DFT results

Na8CeO6 [R-3] by r2SCAN shifted to the HSE06 gap -> zero-frequency electronic refractive index 1.71, ε_∞ 2.94, n at 589 nm 1.75, optical birefringence (λ → ∞) 0.010, birefringence at 589 nm 0.010, Abbe number V_d 25
Ba2SrSeO6 [Fm-3m], fluorine at the oxygen position (FO) by r2SCAN with HSE06 band edges -> number of singly occupied orbitals in the +1 charge state 0.00, number of singly occupied orbitals in the 0 charge state 1, number of singly occupied orbitals in the -1 charge state 0.00